DFT results

Nb3Ti2Zn3 (#47); DFT-r2SCAN; magnetic moment 0.00 μB/formula unit
AgO5SmU (#12); DFT-r2SCAN (remark: 4f moments left out; the magnetic order is undecided); net moment per formula unit 0.00 μB
Pd8PtV2 (#12); DFT-r2SCAN; magnetic moment per formula unit 3.20 μB
BaMgTe2 (#122); HSEsol; total spin moment 0.00 μB/formula unit
MoNb2Os (#216); DFT-r2SCAN; total spin moment 0.00 μB per formula unit
IrO6Sr3 (#14); DFT-r2SCAN; net magnetic moment 0.00 μB per formula unit
LaY3Co4Si4 (P4mm); DFT-PBE (remark: another spin order may be lower); net moment per formula unit 1.25 μB
AgCNS (#160); DFT-r2SCAN; magnetic moment per formula unit 0.00 μB